Within r2SCAN meta-GGA, BaIn₄Zn [Cmcm] is found to have a ΔE_hull of 93 meV atom⁻¹, an E_coh per atom of 2.53 eV per atom, a density of states at the Fermi energy of 0.38 per eV per atom, a band-structure Sommerfeld coefficient γ_band of 5.34 mJ/(mol K²) and a mass density of 6.78 g/cm³. AuC₂SbZr₄ [P-6m2] was studied in r2SCAN meta-GGA, where its ΔE_hull equals 64 meV atom⁻¹, its E_coh per atom equals 6.32 eV per atom, its density of states at the Fermi energy equals 0.64 per eV per atom, its band-structure Sommerfeld coefficient γ_band equals 12.00 mJ/(mol K²), its mass density equals 8.40 g/cm³ and its formation energy per atom including spin-orbit coupling equals -0.835 eV per atom. L12 TiPt3 [Pm-3m] (on the lattice of HfPt3) was studied in PBEsol+DMFT, where its electronic heat capacity coefficient equals 2.936 mJ/(mol K²). Within DFT (PBEsol), wurtzite ZnSe [P63mc] (at 1 GPa) is found to have a lowest optical-branch frequency at the BZ center (negative for an imaginary mode) of 52.63 1/cm, a mean linear expansion coefficient α at 300 K of 6.256 10⁻⁶/K, a linear thermal expansivity normal to the c-axis at 300 K of 6.386 10⁻⁶/K, a linear thermal expansivity along c at 300 K of 5.995 10⁻⁶/K, an overall Grueneisen parameter (T = 300 K) of 0.733 and an isobaric heat capacity C_p at T = 300 K of 47.40 J/(mol K). When ZnSe (F-43m) at ambient pressure is measured, the linear thermal expansion coefficient is 7 10⁻⁶/K (300 K), the Grüneisen parameter is 0.75 (high-temperature value, thermal expansion) and the heat capacity is 49 J/(mol K) (polycrystal, CVD). When ZnSe (cubic, F-43m) at ambient pressure is measured, the linear thermal expansion coefficient is 7 10⁻⁶/K. When ZnSe (zinc blende, F-43m) at ambient pressure is measured, the linear thermal expansion coefficient is 7.4 10⁻⁶/K. Within r2SCAN+rVV10, BiGaSnTe [R3m] is found to have a ΔE_hull of 78 meV atom⁻¹, an E_coh per atom of 3.02 eV per atom, a density of states at the Fermi energy of 0.04 per eV per atom, a band-structure Sommerfeld coefficient γ_band of 0.40 mJ/(mol K²), a mass density of 6.42 g/cm³ and a formation energy per atom including spin-orbit coupling of -0.117 eV per atom. PdPt₃Zn [P2₁/m] was studied in r2SCAN meta-GGA, where its ΔE_hull equals 100 meV atom⁻¹, its E_coh per atom equals 4.74 eV per atom, its density of states at the Fermi energy equals 1.12 per eV per atom, its band-structure Sommerfeld coefficient γ_band equals 13.20 mJ/(mol K²), its mass density equals 16.82 g/cm³ and its formation energy per atom including spin-orbit coupling equals -0.207 eV per atom. Within r2SCAN meta-GGA, AuBaInSn₂ [I4mm] is found to have a ΔE_hull of 9 meV atom⁻¹, an E_coh per atom of 3.46 eV per atom, a density of states at the Fermi energy of 0.35 per eV per atom, a band-structure Sommerfeld coefficient γ_band of 4.05 mJ/(mol K²), a mass density of 8.04 g/cm³ and a formation energy per atom including spin-orbit coupling of -0.592 eV per atom. SrCa4Te5 [I4/mmm] was studied in r2SCAN+rVV10, where its constant-volume heat capacity at 50 K equals 111 J/(mol K), its constant-volume heat capacity at 100 K equals 193 J/(mol K), its constant-volume heat capacity at 200 K equals 233 J/(mol K), its constant-volume heat capacity at 298 K equals 242 J/(mol K), its constant-volume heat capacity at 600 K equals 247 J/(mol K) and its constant-volume heat capacity at 1000 K equals 249 J/(mol K).